DFT results

## Li8TaNb7O24 in R3, Li on Ta's site, in the growth that favours it most
r²SCAN with HSE06 band edges results
formation energy at the VBM for charge state +3: 1.93 eV
formation energy at the VBM for charge state +2: 2.81 eV
formation energy at the VBM for charge state +1: 3.95 eV
formation energy at the VBM for charge state 0: 5.60 eV
formation energy at the VBM for charge state -1: 7.38 eV

## TlPuSn₂Cl₈ in P1̄
HSE06 results
calculated band-gap energy: 3.28 eV

## Pd₅Pt in P4/mmm
MACE-MPA-0 (machine-learned potential) results
remark: without LO-TO splitting
highest phonon wavenumber at q = 0 (without LO–TO splitting): 196 1/cm

## YAu₂Ge₂ in I4/mmm, pressurized to 9 GPa
HSEsol results
volume per atom: 17.9 Å3/atom

## MgPt₅Bi in P4/mmm
r2SCAN results
interband imaginary permittivity ε″ at 3 eV: 13
interband imaginary permittivity ε″ at 5 eV: 5.4

## La3SiSb in Cmmm
r²SCAN+rVV10 results
shear modulus μ: 31.1 GPa
Young's modulus: 79.0 GPa
Poisson's ratio (μ): 0.27
crystal density: 6.12 g/cm³
bulk modulus (K): 56.7 GPa
universal anisotropy index A^U: 0.16

## GaAl₂N₃ in P3̄m1, [0001], [11̄00] shear strain component = +1.2%
r2SCAN results
lowest ω_opt(Γ) (< 0 if imaginary): 156.3 1/cm
lattice thermal conductivity at 300 K, averaged over x, y and z: 22.00 W/m-K
phonon thermal conductivity perpendicular to the c-axis at 300 K: 23.55 W/m-K
c-axis κ_lat at 300 K: 18.92 W/m-K
average κL at 300 K (isotopically pure): 22.15 W/m-K

## Mg₂Ir₃PtGe₄ in P4̄m2
r2SCAN results
bulk modulus B0: 155 GPa

## KTlPaCl6 in P-31c
HSE06 results
calculated minimum direct band gap: 3.40 eV

## BaSrLaMnSiHF₄(0001) surface in R3m
r2SCAN results
surface energy: 0.44 J/m^2

## Ag2ScInO4 in P-3m1, O vacancy, site 2d at 1/3 2/3 0.08, in equilibrium with the phases into which the crystal would decompose
r²SCAN with HSE06 band edges results
remark: further charges may be stable
formation energy with the Fermi level at midgap: 3.57 eV

## melt-quenched amorphous Si₃₅Ge₃₁Se₃₄
r²SCAN+rVV10 results
remark: a learned potential made the glass; this method failed its lab check; its conductivities tend to be low
thermal conductivity (Allen-Feldman, 100 K): 0.201 W/m-K
thermal conductivity (Allen-Feldman, 150 K): 0.223 W/m-K
thermal conductivity (Allen-Feldman, 200 K): 0.234 W/m-K
thermal conductivity (Allen-Feldman, 250 K): 0.239 W/m-K
thermal conductivity (Allen-Feldman, 400 K): 0.246 W/m-K
thermal conductivity (Allen-Feldman, 500 K): 0.248 W/m-K

## BaPtTaO₆(112̄2) surface in P312, half a layer of O termination above O, half a layer of O and BaPtTa
r2SCAN results
surface energy: 0.82 J/m^2

## AlGaN (Al content 6.25%)/InGaN (In content 12.5%) heterostructure, coherently strained to (101̄0)-oriented GaN
HSE06 with spin–orbit coupling results
conduction band discontinuity ΔEc (positive if higher in In₀.₁₂₅Ga₀.₈₇₅N): -0.367 eV
calculated band gap of Al₀.₀₆₂₅Ga₀.₉₃₇₅N: 3.32 eV
calculated band gap of In₀.₁₂₅Ga₀.₈₇₅N: 2.77 eV

## AuSn₄(010) [Ccce] deposited on PbTe(100) [Fm3̄m]
r²SCAN+rVV10 results
shortest nearest-neighbor distance across the interface: 2.92 Å

## Y₂Rh₃PdGe₄ in P4̄m2
r2SCAN results
reflectance at 450 nm: 43 %
reflectance at 550 nm: 48 %
reflectance at 633 nm: 55 %
reflectance at 650 nm: 56 %

## RuNiGaSi in Pmmm
HSE06 results
E_f: -0.47 eV/atom

## YHf₂Co₂ in I4/mmm
r2SCAN results
unscreened intraband plasma energy: 3.67 eV
lowest of the three principal unscreened plasma energies: 3.50 eV
first (lowest) plasmon energy: 12.27 eV
solar absorptance of an opaque sample: 46 %
daylight transmittance of a 10 nm film: 19 %
hyperbolic spectral bandwidth Δ(ħω): 0.00 eV

## MgMnIn4Se8 in R3m, (01-12) surface, ending in half a plane of Mg over Se and, on the other side, ending in half a plane of Mg over 2 Se
r²SCAN+rVV10 results
average surface energy: 0.56 J/m^2
directionally averaged mean tensile surface stress f: 0.9 N/m

## BiGaSeO6 in P312
SCAN+rVV10 results
E_f: -1.30 eV/atom

## BaTa2N4 in Cc, holes
HSE06 with spin–orbit coupling results
peak thermoelectric power factor per relaxation time at 300 K: 8.2 ×10¹⁰ W/(m K² s)
peak thermoelectric power factor per relaxation time at 600 K: 15 ×10¹⁰ W/(m K² s)
peak thermoelectric power factor per relaxation time at 900 K: 19 ×10¹⁰ W/(m K² s)

## Pr₂MoB₂O₉ in P1̄, small hole polaron
r2SCAN results
energy gain upon self-trapping: 0.88 eV
height of the level above the top of the valence band: 2.09 eV
lattice distortion energy: 1.21 eV

## CoPd₂F₉ in P3̄, temperature: 300
r2SCAN results
four-phonon (4ph) share of scattering among the phonons responsible for heat transport at 300 K from the Peierls–Boltzmann equation in r2SCAN: 6.5 %
phonon MFP at 50% of cumulative κL at 300 K from the Boltzmann transport equation with r2SCAN: 37.8 nm
lattice thermal conductivity enhancement on isotopic purification at 300 K (r2SCAN): 0.41 %

## Ba₂Mg in Pnma
r2SCAN results
calculated band-gap energy: 0.00 eV

## LiLa₂AuO₂Te₂ in P4̄m2, substitutional F on the O site (FO) (site 2 of 2), 1 out of 8
HSE06 results
calculated largest energy gap near the Fermi level: 1.915 eV
calculated E_gap (HOMO-LUMO): 0.000 eV

## Sr₂ZrPt₄Sn₃ in P4̄m2
r2SCAN results
color coordinate L*: 75
a* coordinate in CIELAB color space: -3
b*: 4
CIELAB chroma C*: 5

## AgScSe2 in P-3m1
r2SCAN results
calculated band-gap energy: 0.99 eV

## CaFe2BiO6 in R3, Ru substituting for Fe (site 2 of 2), 1 in 8
PBEsol results
mean density of states in a window of roughly ±0.4 eV centred on EF: 0.465 states/eV per atom
near-EF spin polarization: -56.02 %
net magnetic moment of the simulation cell (spin only): 23.58 μ_B
largest on-site spin moment: 3.202 μ_B

## Ba2Mg4GeSi3 in P-4m2
r2SCAN results
λ_dip (reflectance): 750 nm
dip reflectivity R_dip: 34 %

## TmPdIn in P6̄2m
r2SCAN results
bulk modulus B0: 100 GPa

## Pd3Au4Zn2 in C2/m
r2SCAN results
ħω_p: 5.72 eV
vF,rms: 8.28 ×10⁵ m/s
ρλ: 12.9 ×10⁻¹⁶ Ω m²
lowest plasma frequency ωp: 4.85 eV
maximum Drude plasma frequency: 6.61 eV
ρλ along the most favorable axis: 9.44 ×10⁻¹⁶ Ω m²

## Pmmn Cu3Al(100) on F-43m AlSb(111)B
r²SCAN+rVV10 results
shortest nearest-neighbor distance across the interface: 2.46 Å
potential step due to the interface dipole: -0.22 eV